Eliashberg theory (on r²SCAN's linear response, with PBEsol's spin-orbit correction) predicts that Hf2TiN3 (I4/mmm) has a r2SCAN superconducting coherence length in the clean limit, including any spin-orbit correction of 35 nm, a λ⟨ω²⟩ (r2SCAN, with any SOC correction) of 919 meV² and an Allen–Dynes logarithmic average frequency of 18.7 meV.